{"compound": "Ca2Mn2N3", "space_group": "C2/m", "method": "r2SCAN meta-GGA", "net magnetic moment [μB per formula unit]": 0.00}
{"compound": "AlAsO4", "space_group": "P-421m", "method": "r2SCAN meta-GGA", "magnetic moment [μB per formula unit]": 0.00}
{"compound": "Cu4Pt4Ni", "space_group": "I4/mmm", "method": "r2SCAN meta-GGA", "magnetic moment [μB/formula unit]": 0.00}
{"compound": "Bi2PbO4Br2", "space_group": "Cmce", "method": "r2SCAN+rVV10", "net magnetic moment [μB/formula unit]": 0.00}
{"compound": "NiCdRbCsF6", "space_group": "F-43m", "method": "mBJ", "remark": "not the ground state", "magnetic moment per formula unit [μB]": 2.0}
{"compound": "Fe2Hf", "space_group": "Fd-3m", "method": "DFT (PBEsol)", "total magnetic moment [μB/formula unit]": 3.03}
{"compound": "NiTcSi2", "space_group": "P21/m", "method": "r2SCAN meta-GGA", "magnetic moment [μB per formula unit]": 0.00}
{"compound": "IrFe2O6", "space_group": "P-31m", "method": "r2SCAN+U", "net moment [μB per formula unit]": 7.23}